Simulation summary

Q: What does r²SCAN+D3(BJ) give for Sb₂Si₃S₉ [#176] ((0001) biaxial strain, ε = +2%)?
A: The εzz (z normal to the (0001) plane) is -1.799 %.

Task: estimate the r²SCAN+rVV10 result for AsP [R-3m] (at 600 K).
Answer: median heat-carrier speed in the least thermally conductive direction 0.98 km s⁻¹ and τ_median of heat carriers along the axis of smallest κ 32 ps

Q: What does DFT-r2SCAN give for SrInGe [#12]?
A: The intensity reflection coefficient at 450 nm is 55 %, the intensity reflection coefficient at 550 nm is 55 %, the intensity reflection coefficient at 633 nm is 54 % and the intensity reflection coefficient at 650 nm is 53 %.

Q: What does DFT-r2SCAN give for YPdPt4Al2 [I4/mmm]?
A: The DOS(EF) (with SOC) is 0.20 per eV per atom.

Task: estimate the DFT-r2SCAN result for Ba3PdPt [C2/m].
Answer: Ba 5d partial density of states at the Fermi level per eV per Ba atom 0.49, Pd 4d partial density of states at the Fermi level per eV per Pd atom 0.10 and Pt 5d partial density of states at the Fermi level per eV per Pt atom 0.031

Q: What does r²SCAN+rVV10 give for C₁₃H₁₀BrClN₂PdS [#2]?
A: The E_above_hull is 343 meV atom⁻¹, the cohesive energy is 4.93 eV/atom and the mass density is 2.21 g cm⁻³.

Q: What does r²SCAN+rVV10 and r²SCAN give for SrSe3 [P-421m]?
A: The position of the strongest Raman peak is 229 1/cm, the percentage share of the strongest Raman line in the spectrum's area is 43, the Raman scattering efficiency of the most intense mode is 18000 ×10⁻⁹ per cm per sr, the total Raman scattering efficiency S is 41000 ×10⁻⁹ per cm per sr and the average ion-clamped dielectric constant is 8.02.

Task: estimate the r²SCAN+rVV10 result for AuAsS [#29].
Answer: elastic constant C11 36.4 GPa, elastic constant C12 23.2 GPa, elastic constant C13 31.2 GPa, elastic constant C22 179 GPa, elastic constant C23 26.5 GPa and elastic constant C33 145 GPa

Q: What does DFT-r2SCAN give for Ti₂Nb₆Mo [#2]?
A: The abs(CQ) for Mo is 1.69 MHz and the highest nuclear quadrupole resonance frequency of molybdenum is 0.487 MHz.

Task: estimate the DFT-r2SCAN result for the (010) surface of Mn5Fe3 [Cmmm] (ending in MnFe3 over 4 Mn).
Answer: workfunction 4.5 eV

Q: What does DFT-HSE06 give for Na₂CuAlP₂ [#72]?
A: The calculated minimum direct band gap is 2.14 eV and the calculated Eg (with SOC) is 1.97 eV.

Task: estimate the r²SCAN+rVV10 result for RaGa₂Po₄ [#97].
Answer: DOS(EF) (with SOC) 0.05 per eV per atom

Task: estimate the r²SCAN+rVV10 result for C₁₅H₂₆O₃S [#1].
Answer: electric field gradient (EFG) Vzz at sulfur nuclei -18.3 ×10²¹ V/m², EFG asymmetry parameter η at the S site 0.55, abs(CQ) for S 30.7 MHz and highest nuclear quadrupole resonance frequency of sulfur 16.1 MHz

Task: estimate the DFT-HSE06 result for TiVO₄ [#14].
Answer: max. abs. magnetic moment per V atom (within atomic spheres) 0.81 μ_B

Q: What does r²SCAN+D3(BJ) give for neutral Mg on the Ti site in Mg₂Ti₃AlS₈ [#166] (28 atoms per supercell, pure elements as reference) (remark: doubtful: it includes the strain energy of another functional's geometry)?
A: The formation energy is 0.1 eV.

Task: estimate the DFT-r2SCAN result for AgNi(SO₄)₂ [#148].
Answer: magnetic moment 0.0 μB/atom

Task: estimate the r²SCAN+rVV10 result for CuSnSb₂ [#122].
Answer: real part ε1 of the complex permittivity for 633 nm light 4.0 and dielectric loss factor ε″ at 633 nm wavelength 8.0

Q: What does r²SCAN+U give for GdCoTeO₆ [#163]?
A: The paramagnetic Curie–Weiss temperature is -0.29 K.

Q: What does r²SCAN+rVV10 give for Sn₂MoO₇ [#4]?
A: The magnetic moment is 0.0 μB/atom.

Task: estimate the PET-MAD-S 1.6 (machine-learned potential) result for Ca2FeCo3Si2P2 [C2] (-1.2% biaxial strain in the (001) plane).
Answer: minimum optical phonon frequency ω_min at the Γ point (imaginary modes negative) 167.4 1/cm

Q: What does DFT-r2SCAN give for Ca5AgAu2 [I4/mcm]?
A: The interstitial electron count per f.u. is 0.11.

Q: What does HSE06 + spin-orbit coupling give for electrons in Mg2Ge3O8 [C2/m]?
A: The Seebeck coefficient at 900 K and a carrier concentration of 1e+18 cm⁻³ is -502 uV/K, the Seebeck coefficient at 900 K and a carrier concentration of 1e+19 cm⁻³ is -306 uV/K and the Seebeck coefficient at 900 K and a carrier concentration of 1e+20 cm⁻³ is -130 uV/K.

Task: estimate the DFT-r2SCAN result for Na₂Cd₃GeTe₃Se₃ [#1].
Answer: magnetic moment 0.0 μB/atom

Q: What does DFT-r2SCAN give for Rb₃Sr₂RuO₆ [#12]?
A: The calculated bandgap is 1.7 eV.